Calculated properties

Calculations on Ta2VMnCo2 in C2/m with r²SCAN+rVV10 (remark: doubtful; another spin order may be lower) yield a net moment of 3.03 μB per formula unit.

With r²SCAN+rVV10, we obtain for BiAsPoSe2 in P21/c a net moment of 0.00 μB per formula unit.

Calculations on Be4BN2 in P-3m1, No. 164 with r²SCAN yield a net moment of 0.00 μB per formula unit.

Calculations on vanadium(II) phosphate in Cmce, No. 64 with HSE06 (remark: the magnetic order is undecided) yield a net moment of 0.00 μB per formula unit.